First-principles data

According to DFT-r2SCAN, CaAuP (space group Pnma) has an electron mass (along a) of 0.16 m_e, an electron mass (along c) of 0.50 m_e and an electron mass (along b) of 0.70 m_e.

At the DFT-r2SCAN level, CrPd5Bi (space group P4/mmm) shows a plasma frequency of 3.43 eV, a rms Fermi velocity of 3.25 ×10⁵ m/s, a resistivity times mean free path of 16.4 ×10⁻¹⁶ Ω m², a lowest plasma frequency of 3.33 eV, a highest plasma frequency of 3.62 eV and a resistivity times mean free path along best axis of 14.7 ×10⁻¹⁶ Ω m².